{"formula": "KNa2P", "sg": "No. 59", "case": "neutral F in an interstitial position (F_i), 32-atom supercell", "xc": "r2SCAN meta-GGA", "remark": "doubtful", "net spin magnetization integrated over the cell [μ_B]": 0.999}
{"formula": "CaGe2O5", "sg": "No. 2", "case": "substitutional Re impurity at the Ca site (Re_Ca), on 1 of 4 sublattice sites", "xc": "OFR2", "net spin magnetization integrated over the cell [μ_B]": 3.074, "largest local magnetic moment (spin contribution) [μ_B]": 2.613}
{"formula": "lithium niobite (LiNbO2)", "case": "substitutional Ru impurity at the Li site (Ru_Li), on 1 of 8 sublattice sites", "xc": "WC", "net spin magnetization integrated over the cell [μ_B]": 1, "largest local magnetic moment (spin contribution) [μ_B]": 0.712}
{"formula": "SrZnB2O5", "sg": "C2", "case": "neutral B vacancy, 27-atom cell", "xc": "r2SCAN meta-GGA", "net spin magnetization integrated over the cell [μ_B]": 1, "largest local magnetic moment (spin contribution) [μ_B]": 0.490}
{"formula": "θ-Al2O3", "sg": "C2/m", "case": "Mo substituting for Al (6-fold site), 1 in 12", "xc": "r2SCAN+rVV10", "net spin magnetization integrated over the cell [μ_B]": 3}
{"formula": "FeCo2F6", "sg": "No. 162", "case": "substitutional Cu impurity at the Co site (Cu_Co), on 1 of 6 sublattice sites", "xc": "r2SCAN meta-GGA", "net spin magnetization integrated over the cell [μ_B]": 0.458, "largest local magnetic moment (spin contribution) [μ_B]": 3.890}
{"formula": "Cs2MgFeC6N6", "sg": "No. 225", "case": "neutral N monovacancy (V_N), 32-atom supercell", "xc": "r2SCAN meta-GGA", "net spin magnetization integrated over the cell [μ_B]": 1.001, "largest local magnetic moment (spin contribution) [μ_B]": 0.403}
{"formula": "RbTlS", "sg": "No. 12", "case": "neutral Tl-on-S antisite defect (Tl_S), 36-atom supercell", "xc": "r2SCAN+D3(BJ)", "net spin magnetization integrated over the cell [μ_B]": 1, "largest local magnetic moment (spin contribution) [μ_B]": 0.176}
{"formula": "Ba2LaRuO6", "sg": "No. 148", "case": "substitutional Sc impurity at the Ba site (Sc_Ba), on 1 of 6 sublattice sites", "xc": "r2SCAN+rVV10", "remark": "not the ground state", "net spin magnetization integrated over the cell [μ_B]": 8, "largest local magnetic moment (spin contribution) [μ_B]": 1.696}
{"formula": "Cs2K2ZnSb2", "sg": "No. 166", "case": "neutral Sb monovacancy (V_Sb), 28-atom supercell", "xc": "r2SCAN+D4", "net spin magnetization integrated over the cell [μ_B]": 0.994, "largest local magnetic moment (spin contribution) [μ_B]": 0.079}
{"formula": "Sc2Ga2GeO8", "sg": "No. 12", "case": "neutral Sc interstitial (Sc_i), 26-atom supercell", "xc": "DFT (PBEsol)", "remark": "doubtful", "net spin magnetization integrated over the cell [μ_B]": 0.500, "largest local magnetic moment (spin contribution) [μ_B]": 0.061}
{"formula": "K3TaSeTe3", "sg": "R3m", "case": "neutral Te-on-Ta antisite, 32-atom cell", "xc": "r2SCAN meta-GGA", "net spin magnetization integrated over the cell [μ_B]": 1, "largest local magnetic moment (spin contribution) [μ_B]": 0.191}